Task: estimate the DFT (HSE06) result for YNiO3 (P21/c) (start: HSE06).
Answer: Eg (HSE06 starting point for G₀W₀) 1.07 eV